Simulation summary

r²SCAN gives the Co 2p photoelectron line of Mo<sub>3</sub>CoB<sub>3</sub> (space group Cmcm) (reference: CoTe2, in space group 164) a BE relative to E<sub>F</sub> of 778.39 eV, a core-level binding energy shift of 0.33 eV, a core-level binding energy shift due to initial-state effects of 0.52 eV and a screening contribution to ΔE<sub>B</sub> of -0.19 eV.

HSE gives interstitial H next to interstitial H in alpha-quartz SiO2 (space group P3221) a total spin moment for q = 0 of 0 Bohr magnetons.

r²SCAN gives IrGa<sub>2</sub>Al (space group Cmcm) a real permittivity ε′ at 633 nm of 7.3 and an imaginary part of the dielectric function at 633 nm of 15.

r²SCAN shifted to the HSE06 gap gives Ba<sub>2</sub>Te<sub>3</sub>O<sub>10</sub> (space group C2/m) a calculated E<sub>onset</sub> − E<sub>g</sub> of 1.31 eV, a threshold energy for direct absorption of 10 per micrometer of 3.61 eV, a direct contribution to the absorption coefficient at 589 nm of 0.27 per μm and a theoretical maximum power conversion efficiency of a 0.5 μm thick solar cell from direct absorption of 12.2 %.

r²SCAN predicts that NaZn<sub>4</sub>P<sub>3</sub> (space group R-3m) has an energy above the hull (EAH) of 0.0 meV atom⁻¹, a cohesive energy per atom of 2.53 eV atom⁻¹ and a calculated density of 4.25 g/cm³.

GGA-PBEsol gives WO<sub>3</sub> (space group P4/nmm) (+2.25% shear strain between [100] and [001]) a calculated band gap of 0.53 eV. Measurements on WO3 (P21/c) find a band gap of 2.6 eV (n-type).

r²SCAN+rVV10 predicts that a-SiO<sub>2</sub>–GeO<sub>2</sub>–Al<sub>2</sub>O<sub>3</sub> (64.5 mol% SiO<sub>2</sub>, 26.2 mol% GeO<sub>2</sub>, 9.3 mol% Al<sub>2</sub>O<sub>3</sub>) (remark: a learned potential made the glass) has an electronic contribution to the dielectric constant of 2.34 and a relative permittivity ε<sub>r</sub> (static) of 4.65.

PBE0 predicts that a La atom occupying a Hf lattice site paired with a La atom occupying a Zr lattice site (LaHf–LaZr) in HfZrO<sub>4</sub> (space group Pc) (an ordered alloy) (remark: the host may rearrange around La_Hf–La_Zr(+2); the host may rearrange around La_Hf–La_Zr(+1)) has a (2+/+) thermodynamic transition level above the valence band edge of 0.90 eV.

r²SCAN+rVV10 gives TiSb<sub>2</sub>(101) (I4/mcm) covered by Cu(111) (Fm-3m) a work of separation W<sub>sep</sub> of 2.15 J m⁻², a shortest film–substrate distance of 2.44 angstrom and a work function difference (Cu minus TiSb<sub>2</sub>) of 0.609 eV.

r²SCAN predicts that BaMgSeS (space group Pmm2) has a cell volume per atom of 27.2 A^3/atom.

r²SCAN+rVV10 gives a (1-11)-oriented C<sub>20</sub>H<sub>24</sub>N<sub>2</sub>O<sub>14</sub>Rb<sub>2</sub> surface (space group P-1) (H (out of HO<sub>2</sub>) termination above half a layer of H, HO, HO, 2 O (out of HO<sub>2</sub>) and H, from the bulk band edges) a surface electron affinity χ of 3.70 eV.

r²SCAN gives SrAu<sub>4</sub>Ga<sub>2</sub>Al (space group R-3m) a perceptual lightness L* of 85, a CIELAB red-green coordinate a* of -1, a color parameter b* of 1 and a CIELAB chroma C* of 1.

r²SCAN predicts that TaFe<sub>4</sub>Pt (space group F-43m) has an electric field gradient V<sub>zz</sub> at Ta of 0.00 ×10²¹ V/m², an electric field gradient V<sub>zz</sub> at Fe of -5.42 ×10²¹ V/m², a (V<sub>xx</sub> − V<sub>yy</sub>)/V<sub>zz</sub> at the Fe site of 0.00 and an electric field gradient V<sub>zz</sub> at Pt of 0.00 ×10²¹ V/m².

r²SCAN gives a (010)-oriented SrMg<sub>11</sub>Ag surface (space group C2/m) (half a layer of Mg termination above 2 Mg and 2 Mg) a work function φ of 3.60 eV.

r²SCAN+U predicts that CuGaRhO<sub>4</sub> (space group Imma) has a T<sub>N</sub> of 48 K, a molecular-field ordering temperature of 66 K, a Curie-Weiss temperature θ<sub>CW</sub> of -3.5 K, a width of the magnon spectrum of 47 meV, a maximum magnon velocity of 15 km/s and a lowest spin-wave speed c<sub>min</sub> of 7.7 km/s.

r²SCAN predicts that rhombohedral BaBiO<sub>3</sub> has a calculated density of 7.90 g/cm³, an energy relative to the most stable decomposition products of -20 meV atom⁻¹ and a cohesive energy per atom of 4.56 eV atom⁻¹. Experiment gives BaBiO3 (orthorhombic) a density of 7.88 g/cm³.

SOGGA predicts that a (110)-oriented W<sub>4</sub>Mo<sub>5</sub> surface (space group I4/mmm) (20.0 Å film) (remark: doubtful: it includes the strain energy of another functional's geometry) has a specific surface energy of 3.45 J m⁻².

r²SCAN gives La2Pt2Au3 (space group C2/m) an enthalpy of formation of -0.89 eV atom⁻¹.

HSE predicts that SmHfF<sub>7</sub> (space group P2<sub>1</sub>) (remark: 4f levels left out) has a calculated band gap of 9.28 eV.

r²SCAN predicts that KAg<sub>2</sub>HfF<sub>8</sub> (space group P-1) has a net magnetic moment μ of 0.00 Bohr magnetons per atom.

r²SCAN predicts that H at an interstitial site paired with H at an interstitial site (H<sub>i</sub>–H<sub>i</sub>) in α-CaF<sub>2</sub> has a metastable (−/2−) thermodynamic transition level above the valence band edge of 5.35 eV.

HISS+SOC predicts that the (110) surface of V2WRh (space group P4/mmm) (4.3 Å film) has a work function φ of 4.39 eV.

r²SCAN predicts that Sc<sub>2</sub>HfRu<sub>2</sub> (space group Cmmm) has a plasma frequency ω<sub>p</sub> of 3.94 eV, an RMS Fermi velocity of 5.41 ×10⁵ m/s, a ρ·λ of 18.1 ×10⁻¹⁶ Ω m², a minimum plasma frequency of 3.33 eV, a largest intraband plasma frequency of 4.71 eV and a ρ<sub>0λ</sub> along the best axis of 12.5 ×10⁻¹⁶ Ω m².

r²SCAN gives YAg<sub>2</sub>BiS<sub>4</sub> (space group P2/m) an electric field gradient V<sub>zz</sub> at Y of 2.00 ×10²¹ V/m², a (V<sub>xx</sub> − V<sub>yy</sub>)/V<sub>zz</sub> at the Y site of 0.43, an electric field gradient V<sub>zz</sub> at Bi of 1.87 ×10²¹ V/m², a (V<sub>xx</sub> − V<sub>yy</sub>)/V<sub>zz</sub> at the Bi site of 0.43, an absolute value of eQV_zz/h at the bismuth nucleus of 19.0 MHz and a highest ν<sub>NQR</sub>(Bi) of 3.13 MHz.